DFT results

* Ni2In3 in P-3m1: PET-OMAD-S (machine-learned potential) cell volume V 86.82 Å³, number of formula units Z 1